iron palladium [P6_3/mmc, no. 194] was studied in MACE-MPA-0 (machine-learned potential), where its volume of the unit cell (Z = 2) equals 56.30 Å³.
KBaInH6 [F-43m] was studied in HSE06 hybrid DFT, where its volume of the unit cell (Z = 4) equals 545.4 Å³.
Within AM05, IrRh3 [Pmmm, no. 47] is found to have a volume of the unit cell of 54.02 Å³ and a number of atoms in the cell of 4.
β-LuAlB4 was studied in r2SCAN meta-GGA, where its volume of the unit cell equals 234.5 Å³ and its number of atoms in the cell equals 24.
rhombohedral LaOF [R-3m] was studied in DFT (PBEsol), where its volume of the unit cell (hexagonal axes, 18 atoms) equals 279.3 Å³.
Hg5S2Se2Te [I-4m2] was studied in r2SCAN meta-GGA, where its volume of the unit cell equals 583.9 Å³ and its number of formula units Z equals 2.
ruthenium was studied in DFT-LDA, where its volume of the unit cell (2 atoms) equals 26.04 Å³.
Within PET-OMat-S (machine-learned potential), Ti2NbCo4Ag [P2/m, no. 10] is found to have a volume of the unit cell of 217.0 Å³ and a number of formula units Z of 2.
LiThAlSi2 [I-4m2, no. 119] was studied in r2SCAN meta-GGA, where its volume of the unit cell equals 184.8 Å³ and its number of atoms in the cell equals 10.
Within PET-OMat-S (machine-learned potential), Cd2ZnTe3 [I-4m2, no. 119] is found to have a volume of the unit cell (12 atoms) of 407.8 Å³ and a volume per atom of 33.98 Å³.
Pt7Ir [Fm-3m, no. 225] was studied in r2SCAN meta-GGA, where its volume of the unit cell equals 484.7 Å³, its number of atoms in the cell equals 32 and its volume per atom equals 15.15 Å³.
Ni17O4(AsO6)2(AsO4)4 [P2/m] was studied in r2SCAN+U, where its volume of the unit cell (55 atoms) equals 564.9 Å³ and its volume per atom equals 10.27 Å³.
Ga3F8 [Cc, no. 9] was studied in r2SCAN meta-GGA, where its volume of the unit cell (Z = 8) equals 1082 Å³.
V5CN4 [R-3m, no. 166] was studied in GFN1-xTB (tight binding), where its volume of the unit cell (hexagonal axes) equals 251.9 Å³, its number of formula units Z equals 3 and its volume per atom equals 8.398 Å³.
PdPt4Ag4 [I4/mmm] was studied in r2SCAN meta-GGA, where its volume of the unit cell (Z = 2) equals 286.9 Å³ and its volume per atom equals 15.94 Å³.
Within MACE-MPA-0 (machine-learned potential), ordered Hf0.75Zr0.25N [C2/m, no. 12] is found to have a volume of the unit cell (16 atoms) of 188.8 Å³.
Within SevenNet-0 (machine-learned potential), C15 LaIr2 is found to have a volume of the unit cell (24 atoms) of 465.7 Å³.
FeSc2Si2 [P4/mbm, no. 127] was studied in DFT (PBEsol), where its volume of the unit cell equals 156.8 Å³ and its number of formula units Z equals 2.
BaSrZrSnO6 [I4/mmm, no. 139] was studied in r2SCAN meta-GGA, where its volume of the unit cell equals 566.6 Å³ and its number of atoms in the cell equals 40.
Ga2In2P3As [I-4m2] was studied in PET-OMAD-S (machine-learned potential), where its volume of the unit cell equals 749.2 Å³, its number of atoms in the cell equals 32 and its volume per atom equals 23.41 Å³.
Al4Ga2N3P3 [Cm] was studied in HSE06+D3(BJ), where its volume of the unit cell equals 353.6 Å³ and its number of atoms in the cell equals 24.
Within HSE06 hybrid DFT, CaAlGaPo4 [I222] is found to have a volume of the unit cell (Z = 2) of 476.8 Å³.
Within DFT (PBEsol), CeCoGeH [P4/nmm, no. 129] is found to have a volume of the unit cell of 113.2 Å³, a number of atoms in the cell of 8 and a volume per atom of 14.15 Å³.
In2HfO5 [P2_1/c, no. 14] was studied in r2SCAN meta-GGA, where its volume of the unit cell (Z = 4) equals 411.8 Å³.
Within r2SCAN meta-GGA, Zr4NbGa3 [I4/mmm, no. 139] is found to have a volume of the unit cell of 305.9 Å³ and a number of formula units Z of 2.
Within DFT (PBEsol), Ba2ZnO3 [Immm, no. 71] is found to have a volume of the unit cell (Z = 2) of 201.8 Å³.
Within PET-MAD-S 1.6+D3(BJ) (machine-learned potential), Ru4Ge3C [R3] is found to have a volume of the unit cell (hexagonal axes) of 321.5 Å³ and a number of formula units Z of 3.
Within r2SCAN+rVV10, Y5SiBi2 [Pnma, no. 62] is found to have a volume of the unit cell (32 atoms) of 887.7 Å³.
Within HSE06 hybrid DFT, Ca3GaN3 [P6_3/m, no. 176] is found to have a volume of the unit cell of 224.3 Å³, a number of formula units Z of 2 and a volume per atom of 16.02 Å³.
Within DFT (PBEsol), Ni2Au3CuSn6 [P-31m, no. 162] is found to have a volume of the unit cell (12 atoms) of 234.2 Å³ and a volume per atom of 19.52 Å³.
ordered Mo0.5W0.5O2 [P4/mmm, no. 123] was studied in DFT (PBEsol), where its volume of the unit cell (6 atoms) equals 59.03 Å³.
Within r2SCAN meta-GGA, Nb2Pb2C [P-3m1] is found to have a volume of the unit cell of 103.1 Å³ and a number of atoms in the cell of 5.